Calculated properties

Crystal; Space group; Theory; Result
ZrRh5Si; P4/mmm, #123; DFT-r2SCAN; "energy above the convex hull 62 meV/atom; cohesive energy (E_coh) 6.05 eV atom⁻¹; total density of states (TDOS) at EF 0.64 per eV per atom; bare electronic specific heat coefficient γ 10.57 mJ/(mol K²); ρ_calc 10.08 g cm⁻³"
Zr3NbTe8; R-3m, #166; r2SCAN+rVV10; "energy above the convex hull 44 meV/atom; cohesive energy (E_coh) 4.61 eV atom⁻¹; total density of states (TDOS) at EF 0.37 per eV per atom; bare electronic specific heat coefficient γ 10.6 mJ/(mol K²); ρ_calc 6.26 g cm⁻³; ΔEf with SOC -0.880 eV atom⁻¹"
NiPtAu; I4mm, #107; DFT-r2SCAN; "energy above the convex hull 87 meV/atom; cohesive energy (E_coh) 4.59 eV atom⁻¹; total density of states (TDOS) at EF 0.77 per eV per atom; bare electronic specific heat coefficient γ 5.43 mJ/(mol K²); ρ_calc 17.13 g cm⁻³; ΔEf with SOC -0.003 eV atom⁻¹"
Zr4GaSnC2; P-6m2, #187; DFT-r2SCAN; "energy above the convex hull 33 meV/atom; cohesive energy (E_coh) 6.37 eV atom⁻¹; total density of states (TDOS) at EF 0.27 per eV per atom; bare electronic specific heat coefficient γ 5.04 mJ/(mol K²); ρ_calc 6.83 g cm⁻³; ΔEf with SOC -0.862 eV atom⁻¹"
CaV2Ga4; I4/mmm, #139; DFT-r2SCAN; "energy above the convex hull 0.0 meV/atom; cohesive energy (E_coh) 3.69 eV atom⁻¹; total density of states (TDOS) at EF 0.19 per eV per atom; bare electronic specific heat coefficient γ 3.08 mJ/(mol K²); ρ_calc 5.94 g cm⁻³"
Zr4InAl; C2/m; DFT-r2SCAN; "energy above the convex hull 76 meV/atom; cohesive energy (E_coh) 5.11 eV atom⁻¹; total density of states (TDOS) at EF 0.57 per eV per atom; bare electronic specific heat coefficient γ 8.04 mJ/(mol K²); ρ_calc 6.48 g cm⁻³"
Nb4Mo3Rh; Pmmm, #47; DFT-r2SCAN; "energy above the convex hull 11 meV/atom; cohesive energy (E_coh) 6.22 eV atom⁻¹; total density of states (TDOS) at EF 0.65 per eV per atom; bare electronic specific heat coefficient γ 12.32 mJ/(mol K²); ρ_calc 9.59 g cm⁻³"
Sr3PdZn3; C2/m, #12; DFT-r2SCAN; "energy above the convex hull 13 meV/atom; cohesive energy (E_coh) 2.34 eV atom⁻¹; total density of states (TDOS) at EF 0.61 per eV per atom; bare electronic specific heat coefficient γ 10.01 mJ/(mol K²); ρ_calc 4.88 g cm⁻³"
RuPt4; R-3m, #166; DFT-r2SCAN; "energy above the convex hull 20 meV/atom; cohesive energy (E_coh) 5.80 eV atom⁻¹; total density of states (TDOS) at EF 1.38 per eV per atom; bare electronic specific heat coefficient γ 16.25 mJ/(mol K²); ρ_calc 19.6 g cm⁻³; ΔEf with SOC 0.009 eV atom⁻¹"
Pd3SnTe; Pmmn, #59; r2SCAN+rVV10; "energy above the convex hull 76 meV/atom; cohesive energy (E_coh) 4.27 eV atom⁻¹; total density of states (TDOS) at EF 0.40 per eV per atom; bare electronic specific heat coefficient γ 4.70 mJ/(mol K²); ρ_calc 9.95 g cm⁻³; ΔEf with SOC -0.400 eV atom⁻¹"
Ti3Pd4; R-3, #148; DFT-r2SCAN; "energy above the convex hull 42 meV/atom; cohesive energy (E_coh) 4.91 eV atom⁻¹; total density of states (TDOS) at EF 0.80 per eV per atom; bare electronic specific heat coefficient γ 13.16 mJ/(mol K²); ρ_calc 8.69 g cm⁻³"
Ca2Ni2Ir; C2/c; DFT-r2SCAN; "energy above the convex hull 69 meV/atom; cohesive energy (E_coh) 4.35 eV atom⁻¹; total density of states (TDOS) at EF 0.60 per eV per atom; bare electronic specific heat coefficient γ 7.05 mJ/(mol K²); ρ_calc 6.85 g cm⁻³; ΔEf with SOC -0.229 eV atom⁻¹"